{"formula": "VNi5P", "sg": "No. 123", "xc": "PBEsol", "cell volume (7 atoms) [Å³]": 78.29}
{"formula": "TlBO3", "sg": "No. 167", "xc": "PBE", "cell volume (hexagonal axes, Z = 6) [Å³]": 360.6, "volume per atom [Å³]": 12.02}
{"formula": "AlB5P5As", "sg": "No. 6", "xc": "PET-OMat-S (machine-learned potential)", "cell volume (Z = 1) [Å³]": 161.3}
{"formula": "Ba2InPO6", "sg": "No. 225", "xc": "OFR2", "cell volume [Å³]": 491.9, "number of formula units Z": 4, "volume per atom [Å³]": 12.30}
{"formula": "Sn2SeTe", "sg": "No. 129", "xc": "r2SCAN", "cell volume [Å³]": 239.3, "number of formula units Z": 2}
{"formula": "BaTiF6", "sg": "R-3m", "xc": "PBEsol", "cell volume (hexagonal axes) [Å³]": 339.0, "number of atoms in the cell": 24, "volume per atom [Å³]": 14.13}
{"formula": "PdSi2", "sg": "Pnnm", "xc": "MACE-MPA-0 (machine-learned potential)", "cell volume [Å³]": 96.64, "number of formula units Z": 2}
{"formula": "La8I7", "sg": "No. 187", "xc": "r2SCAN", "cell volume (Z = 1) [Å³]": 527.7, "volume per atom [Å³]": 35.18}
{"formula": "TaNbSi3C5", "sg": "P3m1", "xc": "r2SCAN+SOC", "cell volume (10 atoms) [Å³]": 119.1}
{"formula": "RuPd4PtSi3", "sg": "Amm2", "xc": "HSE06", "cell volume (Z = 2) [Å³]": 253.4}
{"formula": "Al2AsSb", "sg": "P3m1", "xc": "PBEsol", "cell volume [Å³]": 207.2, "number of atoms in the cell": 8}
{"formula": "Pd2PtCu", "sg": "No. 131", "xc": "r2SCAN", "cell volume (Z = 4) [Å³]": 228.5, "volume per atom [Å³]": 14.28}
{"formula": "B8 barium oxide", "xc": "SCAN", "cell volume [Å³]": 81.72, "number of atoms in the cell": 4, "volume per atom [Å³]": 20.43}
{"formula": "CaY4Cu4Zn", "sg": "No. 83", "xc": "r2SCAN", "cell volume [Å³]": 213.9, "number of formula units Z": 1}
{"formula": "CaLu2O4", "sg": "No. 227", "xc": "r2SCANh", "cell volume (56 atoms) [Å³]": 836.1}
{"formula": "ordered ScSi0.5Ge0.5Se3", "sg": "No. 146", "xc": "LDA", "cell volume (hexagonal axes, 30 atoms) [Å³]": 696.8}
{"formula": "CuSnBi", "sg": "No. 166", "xc": "r2SCAN+SOC", "cell volume (hexagonal axes, Z = 6) [Å³]": 446.5, "volume per atom [Å³]": 24.81}
{"formula": "TaPO5", "sg": "No. 129", "xc": "r2SCAN", "cell volume [Å³]": 166.4, "number of atoms in the cell": 14, "volume per atom [Å³]": 11.89}
{"formula": "Chevrel-phase HgMo6S8", "xc": "r2SCAN", "cell volume (hexagonal axes, 45 atoms) [Å³]": 842.0}
{"formula": "cubic double perovskite Cs2BiInBr6", "xc": "vdW-DF-cx", "cell volume [Å³]": 1603, "number of formula units Z": 4, "volume per atom [Å³]": 40.08}
{"formula": "Ta2WNi", "sg": "No. 123", "xc": "LDA", "cell volume [Å³]": 60.34, "number of formula units Z": 1}
{"formula": "tin(IV) iodide", "sg": "No. 215", "xc": "rev-vdW-DF2", "cell volume (5 atoms) [Å³]": 224.2}
{"formula": "RuPtNiSi3", "sg": "No. 160", "xc": "PET-OMat-S (machine-learned potential)", "cell volume (hexagonal axes, Z = 3) [Å³]": 269.9, "volume per atom [Å³]": 15.00}
{"formula": "ScPt2Zn3", "sg": "No. 191", "xc": "TM", "cell volume [Å³]": 95.46, "number of formula units Z": 1}